First-principles data

formula & space group & functional & nearest-neighbour Hf–N distance [angstrom] & nearest-neighbour Zr–N distance [angstrom] & nearest-neighbour Ca–N distance [angstrom] \\
\hline
CaHf$_{2}$Zr$_{3}$N$_{6}$ & C2/m, no. 12 & DFT-r2SCAN & 2.22 & 2.24 & 2.37 \\